At the r2SCAN level, cubic InZnNi2 [Fm-3m, #225] shows a volume of the unit cell of 213.9 Å³ and a number of atoms in the cell of 16.
At the r²SCAN+rVV10 level, orthorhombic Ag2O3 [Fdd2, #43] shows a volume of the unit cell of 490.0 Å³, a number of atoms in the cell of 40 and a volume per atom of 12.25 Å³.
At the MACE-MPA-0 (machine-learned potential) level, trigonal LiBSe2 [P3m1, #156] shows a volume of the unit cell of 75.04 Å³ and a number of formula units Z of 1.
At the LDA level, cubic PtCo3Si8 [Pm-3m, #221] shows a volume of the unit cell (Z = 1) of 156.0 Å³.
At the r2SCAN level, tetragonal Cu4Ni3 [I4/mmm, #139] shows a volume of the unit cell (Z = 2) of 153.9 Å³ and a volume per atom of 10.99 Å³.
At the r2SCAN level, monoclinic SnCdGe2O7 [C2, #5] shows a volume of the unit cell (22 atoms) of 285.1 Å³.
At the PET-OMAD-S (machine-learned potential) level, orthorhombic Sc2S2Te [Immm, #71] shows a volume of the unit cell of 241.3 Å³ and a number of formula units Z of 2.
At the rev-vdW-DF2 level, Pt3Cu [P4/mmm] shows a volume of the unit cell of 58.06 Å³, a number of formula units Z of 1 and a volume per atom of 14.52 Å³.
At the r2SCAN level, PuSi2 [P6/mmm] (remark: not the ground state; doubtful: the cell isn't fully relaxed) shows a volume of the unit cell (3 atoms) of 55.64 Å³ and a volume per atom of 18.55 Å³.
According to GAM, monoclinic HgZnPd10 [C2/m, #12] has a volume of the unit cell (24 atoms) of 393.0 Å³.
At the PET-OMat-S (machine-learned potential) level, tetragonal HgTa8 [I4/mmm, #139] shows a volume of the unit cell of 333.2 Å³ and a number of formula units Z of 2.
At the PBEsol level, trigonal BiZnSrH [P3m1, #156] shows a volume of the unit cell of 86.76 Å³ and a number of formula units Z of 1.
According to MS-B86bl, Ti2ZnGa [P4/mmm] has a volume of the unit cell (4 atoms) of 61.85 Å³.
At the LDA level, orthorhombic CaSrBa2Se4 [Cmmm, #65] shows a volume of the unit cell of 489.9 Å³, a number of formula units Z of 2 and a volume per atom of 30.62 Å³.
According to r2SCAN, tetragonal Mn2C [I41/amd, #141] has a volume of the unit cell (12 atoms) of 139.0 Å³ and a volume per atom of 11.58 Å³.
At the MACE-MPA-0 (machine-learned potential) level, monoclinic Hg3MgSTe3 [Cm, #8] shows a volume of the unit cell of 538.7 Å³ and a number of formula units Z of 2.
At the r²SCAN+SOC level, hexagonal ZnAuZr [P63/mmc, #194] shows a volume of the unit cell of 104.8 Å³ and a number of atoms in the cell of 6.
At the PBEsol level, triclinic NiRhVTa5 [P1, #1] shows a volume of the unit cell of 126.2 Å³ and a number of formula units Z of 1.
At the WC level, cubic Ti4O [Pm-3m, #221] shows a volume of the unit cell (5 atoms) of 69.80 Å³.
According to SOGGA, tetragonal Zn4Ti2La [I4/mmm, #139] has a volume of the unit cell of 239.5 Å³ and a number of formula units Z of 2.
According to PBEsol, tetragonal Ag2Co [I4/mmm, #139] has a volume of the unit cell of 87.99 Å³ and a number of atoms in the cell of 6.
At the PBEsol level, tetragonal CuMoHf [P4/nmm, #129] shows a volume of the unit cell of 94.71 Å³ and a number of atoms in the cell of 6.
According to r2SCAN, hexagonal Zn2MgO3 [P63mc, #186] has a volume of the unit cell of 141.7 Å³ and a number of formula units Z of 2.
At the r2SCAN level, orthorhombic NiCaS2 [Cmcm, #63] shows a volume of the unit cell of 317.2 Å³ and a number of formula units Z of 4.